compound	symmetry	functional	result
CaRhAsO6	P-31c	HSE06	magnitude of the largest Rh magnetic moment within atomic spheres 0.95 μB; magnitude of the largest O magnetic moment within atomic spheres 0.12 μB
NaLi2CeCl6	R3	HSE06	magnitude of the largest Ce magnetic moment within atomic spheres 0.98 μB
LiZnPdF6	P42nm	HSE06	magnitude of the largest Pd magnetic moment within atomic spheres 0.62 μB
Fe3Bi3Sr6BaO16	#107	HSE06	magnitude of the largest Fe magnetic moment within atomic spheres 3.80 μB; magnitude of the largest O magnetic moment within atomic spheres 0.16 μB
AmCrI6	#12	HSE06	magnitude of the largest Am magnetic moment within atomic spheres 5.97 μB; magnitude of the largest Cr magnetic moment within atomic spheres 3.23 μB
CrZnSF5	#1	HSE06	magnitude of the largest Cr magnetic moment within atomic spheres 2.41 μB
Ti2F13	#2	HSE06	magnitude of the largest F magnetic moment within atomic spheres 0.25 μB
Mn2CdTl3Cl9	#164	HSE06	magnitude of the largest Mn magnetic moment within atomic spheres 4.44 μB